BaCaMgP2 (Cmc21)
functional: DFT (r2SCAN)
powder d: 15.4 pm/V
largest d with pump and harmonic polarised alike: 34.5 pm/V
Miller ratio: 0.056 pm/V

zinc aluminum telluride (I-4)
functional: DFT (r2SCAN)
powder d: 34.2 pm/V
largest d with pump and harmonic polarised alike: 46.7 pm/V
Miller ratio: 0.131 pm/V

GaZnON (Pmc21)
functional: DFT (r2SCAN)
powder d: 12.1 pm/V
largest d with pump and harmonic polarised alike: 20.5 pm/V
Miller ratio: 0.180 pm/V

La2SrSe4 (I-42d)
functional: DFT (r2SCAN)
powder d: 6.37 pm/V
largest d with pump and harmonic polarised alike: 8.71 pm/V
Miller ratio: 0.024 pm/V